Task: estimate the SevenNet-l3i5 (machine-learned potential) result for MnCoAlB2 in Amm2.
Answer: unit-cell volume (10 atoms) 90.94 Å³ and volume per atom 9.094 Å³